Computed values

Within PET-OMAD-S (machine-learned potential), LiCu (P4/mmm) (remark: doubtful: the cell and its end members may not have kept one structure) is found to have a mixing energy relative to Li and Cu in the Fm-3m structure of 33.70 meV atom⁻¹.